{"formula": "PdAuNiSn2", "sg": "P3m1", "xc": "BLYP", "conventional cell volume [Å³]": 102.9, "number of atoms in the cell": 5, "volume per atom [Å³]": 20.59}